Simulation summary

BaMgZnBi2 (P3m1) / HSE06+D3 / unit cell volume: 152.8 Å³ / number of atoms in the cell: 5 / volume per atom: 30.55 Å³
BaAgO2(NO3) (C222_1) / r²SCAN+rVV10 / unit cell volume (Z = 4): 481.9 Å³
InHgF3 (Pm-3m) / vdW-DF-cx / unit cell volume: 91.48 Å³ / number of atoms in the cell: 5 / volume per atom: 18.30 Å³
FeRh3Al4 (P4/mmm) / r²SCAN / unit cell volume: 103.5 Å³ / number of formula units Z: 1 / volume per atom: 12.94 Å³